DFT results

Q: What does PBEsol give for Ag₅SeTe₂ (space group #15)?
A: The unit cell volume is 788.7 Å³ and the number of formula units Z is 4.

Q: What does r2SCAN give for Zr4GaZnC2 (space group P-6m2)?
A: The unit cell volume (Z = 1) is 136.3 Å³.

Task: estimate the GFN1-xTB (tight binding) result for Al6P5As (space group R3).
Answer: unit cell volume (hexagonal axes) 771.9 Å³ and number of formula units Z 3

Q: What does HSE06 give for CuCo5 (space group Cmmm) (remark: doubtful: the cell isn't fully relaxed)?
A: The unit cell volume (Z = 2) is 142.7 Å³ and the volume per atom is 11.89 Å³.

Task: estimate the SevenNet-0 (machine-learned potential) result for GdIn₂O₆Y (space group #8).
Answer: unit cell volume 295.4 Å³, number of formula units Z 2 and volume per atom 14.77 Å³

Q: What does PET-MAD-S 1.6 (machine-learned potential) give for Al4NP2As (space group Pmm2)?
A: The unit cell volume is 143.7 Å³ and the number of atoms in the cell is 8.

Q: What does MS2 give for LiYPdPb (space group F-43m)?
A: The unit cell volume (Z = 4) is 309.1 Å³.

Task: estimate the LDA result for CdGeI₄ (space group #12).
Answer: unit cell volume 403.2 Å³ and number of atoms in the cell 12

Q: What does r2SCAN give for GaMn₆Nb₅Sc (space group #160)?
A: The unit cell volume (hexagonal axes, 39 atoms) is 616.6 Å³.

Task: estimate the r2SCAN result for AsMo₂Si₃ (space group #99).
Answer: unit cell volume 83.76 Å³ and number of atoms in the cell 6

Task: estimate the r2SCAN result for Sc5Si6 (space group Cmmm).
Answer: unit cell volume (22 atoms) 390.7 Å³ and volume per atom 17.76 Å³

Q: What does r2SCAN+D3(BJ) give for K₂PdS₂ (space group #71)?
A: The unit cell volume (Z = 2) is 235.2 Å³ and the volume per atom is 23.52 Å³.

Task: estimate the MACE-MPA-0 (machine-learned potential) result for vanadium dioxide (VO₂) (space group #60).
Answer: unit cell volume 123.4 Å³, number of formula units Z 4 and volume per atom 10.29 Å³

Q: What does r2SCAN give for Ga₄La₆Pt₁₃ (space group #229)?
A: The unit cell volume (Z = 2) is 923.2 Å³.

Q: What does LDA+U give for VNO2Cl6 (space group Cmmm)?
A: The unit cell volume (20 atoms) is 367.7 Å³ and the volume per atom is 18.39 Å³.

Q: What does r2SCAN give for Ba2PdO3 (space group Immm)?
A: The unit cell volume is 210.0 Å³ and the number of atoms in the cell is 12.

Q: What does TPSS give for AsSc₂Se (space group #123)?
A: The unit cell volume (Z = 1) is 81.65 Å³.

Q: What does HSE06 give for Ag₆Al₃GaSr₂ (space group #187)?
A: The unit cell volume (12 atoms) is 252.6 Å³.

Task: estimate the PBEsol result for LaZn₄ (space group #63).
Answer: unit cell volume (Z = 4) 375.3 Å³ and volume per atom 18.77 Å³

Task: estimate the r2SCAN result for Ag₂H₆IrLi (space group #164).
Answer: unit cell volume (10 atoms) 122.3 Å³ and volume per atom 12.23 Å³

Task: estimate the r2SCAN result for Li2SnS2Se (space group Cmc21).
Answer: unit cell volume 560.2 Å³, number of atoms in the cell 24 and volume per atom 23.34 Å³

Q: What does PBE give for Cu₃Pt (space group #187)?
A: The unit cell volume is 52.39 Å³ and the number of atoms in the cell is 4.

Q: What does SevenNet-l3i5 (machine-learned potential) give for OPb₃Sn (space group #221)?
A: The unit cell volume (Z = 1) is 136.6 Å³.

Q: What does PET-OMAD-S (machine-learned potential) give for marcasite FeS2 (space group Pnnm)?
A: The unit cell volume is 77.98 Å³ and the number of atoms in the cell is 6.